With HISS, we obtain for Pb3SnSe4 (C2/m) a unit-cell volume of 457.8 Å³, a number of formula units Z of 2 and a volume per atom of 28.61 Å³.
With r2SCAN+rVV10, we obtain for SrY2Se4 (Pnma) a volume of the conventional unit cell (28 atoms) of 770.3 Å³.
Calculations on ScCrO3 (R3c) with r2SCAN+rVV10 yield a conventional cell volume (hexagonal axes) of 312.9 Å³ and a number of atoms in the cell of 30.
Calculations on Y2Sc4AlGaN8 (Cmmm) with PET-OMAD-S (machine-learned potential) yield a unit cell volume of 368.8 Å³ and a number of formula units Z of 2.
With DFT-r2SCAN, we obtain for Cu2In3Sn (Fmm2) a conventional cell volume of 473.3 Å³, a number of atoms in the cell of 24 and a volume per atom of 19.72 Å³.
Calculations on NaFeO2 (C2) with r2SCAN+U yield a unit cell volume of 439.7 Å³ and a number of atoms in the cell of 32.
Calculations on MgCd3O4 (P-43m) with DFT-r2SCAN yield a volume of the conventional unit cell of 120.4 Å³ and a number of atoms in the cell of 8.
Calculations on In3Te2 (R-3m) with r2SCAN+rVV10 yield a conventional cell volume (hexagonal axes) of 452.1 Å³ and a number of atoms in the cell of 15.
Calculations on Ru9Ni (P-6m2) with PET-OMat-S (machine-learned potential) yield a unit cell volume (10 atoms) of 135.4 Å³ and a volume per atom of 13.54 Å³.
With DFT-PBEsol, we obtain for Ti5Cu4Pt (P4/mmm) a volume of the unit cell (Z = 1) of 142.9 Å³.
With DFT-r2SCAN, we obtain for PaRh2B2C (I4/mmm) a volume of the unit cell (Z = 2) of 146.9 Å³.
Calculations on Zr3TiCo4Ge4 (Cm) with DFT-HSE06 yield a unit cell volume of 361.2 Å³, a number of atoms in the cell of 24 and a volume per atom of 15.05 Å³.
Calculations on corundum-type V2O3 (R-3c) with r2SCAN+rVV10 yield a unit cell volume (hexagonal axes) of 294.6 Å³, a number of formula units Z of 6 and a volume per atom of 9.820 Å³.
With r2SCAN+rVV10, we obtain for LiSr2CeTe4 (P2/m) a unit cell volume of 273.3 Å³, a number of formula units Z of 1 and a volume per atom of 34.16 Å³.
Calculations on L12 Ag3Mg with DFT-r2SCAN yield a conventional cell volume (4 atoms) of 69.88 Å³.
Calculations on PbZn4S3Se2 (I-4m2) with PET-MAD-S 1.6 (machine-learned potential) yield a conventional cell volume of 466.4 Å³ and a number of atoms in the cell of 20.
Calculations on delta-HfN with MACE-MPA-0 (machine-learned potential) yield a volume of the unit cell (8 atoms) of 93.18 Å³.
Calculations on Li2MoO4 (R-3) with BLYP yield a unit cell volume (hexagonal axes, 126 atoms) of 1803 Å³ and a volume per atom of 14.31 Å³.
With DFT-r2SCAN, we obtain for CaMg2MnS4 (I4/mmm) a unit cell volume (Z = 2) of 304.5 Å³.
Calculations on GdIr4B5 (P-4) with DFT-r2SCAN yield a conventional cell volume of 251.6 Å³, a number of atoms in the cell of 20 and a volume per atom of 12.58 Å³.
With DFT-r2SCAN, we obtain for V4GeSiN2 (P-6m2) a cell volume (8 atoms) of 90.47 Å³.
With PET-MAD-S 1.6 (machine-learned potential), we obtain for YPt3Ge (P4mm) a unit cell volume (5 atoms) of 93.39 Å³ and a volume per atom of 18.68 Å³.
Calculations on Ba2VO4 (I4/mmm) with r2SCAN+U+rVV10 yield a volume of the conventional unit cell (Z = 2) of 209.7 Å³.
Calculations on InGaS2 (P-6m2) with MACE-MPA-0+D3(BJ) (machine-learned potential) yield a volume of the unit cell of 192.7 Å³, a number of atoms in the cell of 8 and a volume per atom of 24.09 Å³.